Computed values

With r²SCAN + SOC, we obtain for holes in YSb3S6 in P21/m (remark: The undoped crystal's own electrons and holes change the coefficient by 10 μV/K or more up to 10¹⁸ per cm³ at 900 K, and the second set's often at heavier doping and lower temperature too. Those values hang on the gap, and on giving electrons and holes the same relaxation time. r2SCAN usually makes a gap too narrow. HSE06 gives these bands a gap of 1.49 eV) a thermopower S with 1e+18 carriers/cm³ at 300 K of 542 μV/K, a thermopower S with 1e+19 carriers/cm³ at 300 K of 345 μV/K and a thermopower S with 1e+20 carriers/cm³ at 300 K of 155 μV/K.

Calculations on electrons in TiRuRhGa in F-43m with r²SCAN + SOC (remark: The undoped crystal's own electrons and holes change the coefficient by 10 μV/K or more up to 10²¹ per cm³ at 300 K, up to 10²¹ at 600 K and up to 10²¹ at 900 K, and the second set's often at heavier doping and lower temperature too. Those values hang on the overlap, and on giving electrons and holes the same relaxation time. HSE06 gives these bands a gap of 0.09 eV) yield a thermopower S with 1e+18 carriers/cm³ at 300 K of -39 μV/K, a thermopower S with 1e+19 carriers/cm³ at 300 K of -41 μV/K, a thermopower S with 1e+20 carriers/cm³ at 300 K of -57 μV/K and a thermopower S with 1e+21 carriers/cm³ at 300 K of -47 μV/K.

Calculations on holes in Se2SnSr in Cm with r²SCAN + SOC (remark: The undoped crystal's own electrons and holes change the coefficient by 10 μV/K or more up to 10¹⁸ per cm³ at 600 K and up to 10¹⁹ at 900 K, and the second set's often at heavier doping and lower temperature too. Those values hang on the gap, and on giving electrons and holes the same relaxation time. r2SCAN usually makes a gap too narrow. HSE06 gives these bands a gap of 0.62 eV) yield a thermopower S with 1e+18 carriers/cm³ at 300 K of 326 μV/K, a thermopower S with 1e+19 carriers/cm³ at 300 K of 140 μV/K and a thermopower S with 1e+20 carriers/cm³ at 300 K of 49 μV/K.

Calculations on electron transport in alumotantite (aluminum orthotantalate) with HSE06 + SOC yield a thermopower S with 1e+18 carriers/cm³ at 300 K of -602 μV/K, a thermopower S with 1e+19 carriers/cm³ at 300 K of -405 μV/K, a thermopower S with 1e+20 carriers/cm³ at 300 K of -215 μV/K and a thermopower S with 1e+21 carriers/cm³ at 300 K of -61 μV/K.

Calculations on holes in alpha-dicalcium diphosphate with HSE06 + SOC (remark: The holes are so heavy that they may hop rather than move in bands, which the calculation assumes) yield a thermopower S with 1e+18 carriers/cm³ at 300 K of 764 μV/K, a thermopower S with 1e+19 carriers/cm³ at 300 K of 565 μV/K, a thermopower S with 1e+20 carriers/cm³ at 300 K of 367 μV/K and a thermopower S with 1e+21 carriers/cm³ at 300 K of 165 μV/K.

With r²SCAN + SOC, we obtain for holes in C2H2N8O3Pb in C2/c a thermopower S with 1e+18 carriers/cm³ at 300 K of 725 μV/K, a thermopower S with 1e+19 carriers/cm³ at 300 K of 526 μV/K, a thermopower S with 1e+20 carriers/cm³ at 300 K of 328 μV/K and a thermopower S with 1e+21 carriers/cm³ at 300 K of 129 μV/K.

With r²SCAN + SOC, we obtain for holes in Al2CaN6Si2Sr in P1 a thermopower S with 1e+18 carriers/cm³ at 300 K of 569 μV/K, a thermopower S with 1e+19 carriers/cm³ at 300 K of 371 μV/K, a thermopower S with 1e+20 carriers/cm³ at 300 K of 181 μV/K and a thermopower S with 1e+21 carriers/cm³ at 300 K of 50 μV/K.

Calculations on holes in Sr2SnTe2S2 in P21/m with HSE06 + SOC yield a thermopower S with 1e+18 carriers/cm³ at 300 K of 400 μV/K, a thermopower S with 1e+19 carriers/cm³ at 300 K of 212 μV/K, a thermopower S with 1e+20 carriers/cm³ at 300 K of 75 μV/K and a thermopower S with 1e+21 carriers/cm³ at 300 K of 14 μV/K.

With r²SCAN + SOC, we obtain for holes in CdAlSbTe in R3m a thermopower S with 1e+18 carriers/cm³ at 300 K of 362 μV/K, a thermopower S with 1e+19 carriers/cm³ at 300 K of 189 μV/K, a thermopower S with 1e+20 carriers/cm³ at 300 K of 94 μV/K and a thermopower S with 1e+21 carriers/cm³ at 300 K of 29 μV/K.

Calculations on holes in Mg5ZnO6 in C2/m with r²SCAN + SOC yield a thermopower S with 1e+18 carriers/cm³ at 300 K of 585 μV/K, a thermopower S with 1e+19 carriers/cm³ at 300 K of 388 μV/K, a thermopower S with 1e+20 carriers/cm³ at 300 K of 200 μV/K and a thermopower S with 1e+21 carriers/cm³ at 300 K of 76 μV/K.

With r²SCAN + SOC, we obtain for holes in AsBiGa2O6 in C2/c a thermopower S with 1e+18 carriers/cm³ at 300 K of 707 μV/K, a thermopower S with 1e+19 carriers/cm³ at 300 K of 509 μV/K, a thermopower S with 1e+20 carriers/cm³ at 300 K of 312 μV/K and a thermopower S with 1e+21 carriers/cm³ at 300 K of 124 μV/K.

With HSE06 + SOC, we obtain for electron transport in AgHfS4Sc in Imma a thermopower S with 1e+18 carriers/cm³ at 300 K of -388 μV/K, a thermopower S with 1e+19 carriers/cm³ at 300 K of -203 μV/K, a thermopower S with 1e+20 carriers/cm³ at 300 K of -87 μV/K and a thermopower S with 1e+21 carriers/cm³ at 300 K of -44 μV/K.